DFT results

Crystal	Symmetry	Functional	Remark	Result
Cl6RbRu	#166	r2SCAN+rVV10	-	formation energy relative to the convex hull 25 meV/atom; atomization energy per atom 3.08 eV per atom; theoretical density 3.14 g cm⁻³
HfMgS5Sr2	#36	r²SCAN	-	formation energy relative to the convex hull 41 meV/atom; atomization energy per atom 4.98 eV per atom; theoretical density 4.20 g cm⁻³; E_form (SOC) -2.044 eV per atom
C11H8Cl2N2OZn	C2/c	r2SCAN+rVV10	-	formation energy relative to the convex hull 247 meV/atom; atomization energy per atom 5.03 eV per atom; theoretical density 1.85 g cm⁻³
Sr6PdPt	R-3	r²SCAN	-	formation energy relative to the convex hull 11 meV/atom; atomization energy per atom 3.03 eV per atom; theoretical density 3.98 g cm⁻³; E_form (SOC) -0.439 eV per atom
CuSrTbTe3	#63	r2SCAN+rVV10	4f levels left out	formation energy relative to the convex hull 0.0 meV/atom; theoretical density 6.52 g cm⁻³; E_form (SOC) -1.406 eV per atom
C14H8Fe2N2O8Se2	P21	r2SCAN+rVV10	-	formation energy relative to the convex hull 366 meV/atom; atomization energy per atom 5.16 eV per atom; theoretical density 2.28 g cm⁻³
Cl6CsGaHf	#163	r2SCAN+rVV10	-	formation energy relative to the convex hull 93 meV/atom; atomization energy per atom 3.97 eV per atom; theoretical density 3.11 g cm⁻³; E_form (SOC) -1.926 eV per atom
C16H14O10	#2	r2SCAN+rVV10	-	formation energy relative to the convex hull 139 meV/atom; atomization energy per atom 5.19 eV per atom; theoretical density 1.72 g cm⁻³
C3H8N4O2	#14	r2SCAN+rVV10	-	formation energy relative to the convex hull 324 meV/atom; atomization energy per atom 4.14 eV per atom; theoretical density 1.55 g cm⁻³
Br6KRuTl2	#148	r2SCAN+rVV10	-	formation energy relative to the convex hull 53 meV/atom; atomization energy per atom 3.02 eV per atom; theoretical density 5.36 g cm⁻³; E_form (SOC) -0.865 eV per atom
AgHg2PO4	Pbam	r²SCAN	-	formation energy relative to the convex hull 0.0 meV/atom; atomization energy per atom 3.62 eV per atom; theoretical density 8.02 g cm⁻³; E_form (SOC) -1.306 eV per atom
Cs3I6K2Na	#12	r2SCAN+rVV10	-	formation energy relative to the convex hull 40 meV/atom; atomization energy per atom 2.84 eV per atom; theoretical density 3.69 g cm⁻³; E_form (SOC) -1.658 eV per atom